formula; space group; system; theory; surface IP [eV]
(001) Al₂Ag₂Te₃S surface; C2; terminated by Te over Al, from the bulk band edges; r2SCAN+rVV10; 5.61